At the PET-OMAD-S (machine-learned potential) level, AuSrGe3 in I4mm, No. 107 shows a shear modulus (Hill average) of 23.38 GPa, a Young's modulus (Hill average) of 63.09 GPa, an elastic constant C11 of 94.03 GPa, an elastic constant C12 of 60.95 GPa, an elastic constant C13 of 54.61 GPa and an elastic constant C33 of 97.76 GPa.